First-principles data

We ran r2SCAN on Nb6RhPt5 in Immm and found that its nearest neighbours (Nb–Nb) is 2.80 Å, its nearest neighbours (Pt–Pt) is 2.80 Å and its nearest neighbours (Rh–Pt) is 2.81 Å.
We ran r2SCAN on CeCuInS₃ in #63 and found that its nearest neighbours (Cu–S) is 2.29 Å, its nearest neighbours (Ce–S) is 2.73 Å and its nearest neighbours (In–S) is 3.22 Å.
We ran r2SCAN on Fe₆GeB₂ in #71 and found that its nearest neighbours (B–B) is 1.76 Å, its nearest neighbours (Fe–B) is 2.10 Å and its nearest neighbours (Fe–Ge) is 2.39 Å.
When beta-neptunium tribromide is calculated with r²SCAN+rVV10, the nearest neighbours (Np–Br) is 2.91 Å.
When Cs₄BaSn₃Se₉ in #146 is calculated with r²SCAN+rVV10, the nearest neighbours (Sn–Se) is 2.49 Å, the nearest neighbours (Ba–Se) is 3.25 Å and the nearest neighbours (Cs–Se) is 3.69 Å.
We ran r2SCAN on BaAuGe in #194 and found that its nearest neighbours (Au–Ge) is 2.58 Å and its nearest neighbours (Ba–Au) is 3.56 Å.
We ran r2SCAN on Cu2Au8Sn in Cmmm and found that its nearest neighbours (Cu–Cu) is 2.47 Å, its nearest neighbours (Cu–Au) is 2.56 Å, its nearest neighbours (Au–Au) is 2.74 Å and its nearest neighbours (Au–Sn) is 2.77 Å.
When Y₂CuGe₂O₈ in #8 is calculated with r²SCAN+U, the nearest neighbours (Ge–O) is 1.75 Å, the nearest neighbours (Cu–O) is 1.88 Å and the nearest neighbours (Y–O) is 2.23 Å.